{"formula": "Co6TaSi4", "sg": "P-6m2", "xc": "DFT (PBEsol)", "volume of the unit cell (Z = 1) [Å³]": 124.6}
{"formula": "Cs4CdZnPb2", "sg": "C2/m", "xc": "DFT (PBEsol)", "volume of the conventional unit cell [Å³]": 709.7, "number of formula units Z": 2}